First-principles data

α-V2O5, under biaxial strain of -1.5% in the (100) plane by DFT-r2SCAN -> lowest optical phonon at the zone centre (negative if imaginary) 62.00 cm⁻¹, mean electronic relative permittivity 5.108, long-wavelength refractive index (mean over directions) 2.260 [experimental value: unstrained V2O5 (Pmmn): electronic permittivity = 4, refractive index = 2.42]
BiTaO4 (space group Pnna) by DFT-r2SCAN -> bulk modulus 105 GPa
NaSi2N3 (space group Cmc2_1) by DFT-r2SCAN -> theoretical band gap 4.9 eV
TaAu5 (space group C2/m) by DFT-r2SCAN -> field gradient Vzz (Ta) -10.9 ×10²¹ V/m², field gradient's asymmetry (Ta) 0.79, quadrupole coupling size (Ta) 832 MHz, highest NQR line (Ta) 166 MHz